We ran optPBE-vdW on Ir3 Mg1 (Imm2, no. 44) and found that its unit cell volume (Z = 2) is 119.1 Å³.
When HfNI (P4/nmm) is calculated with rev-vdW-DF2, the unit cell volume (Z = 2) is 129.7 Å³.
We ran r2SCAN on N4 O2 Ti9 (P-3c1, no. 165) and found that its unit cell volume (Z = 2) is 333.6 Å³.
We ran PBEsol on W2CoRuCu3Ni (C2/m) and found that its unit cell volume (Z = 2) is 199.3 Å³.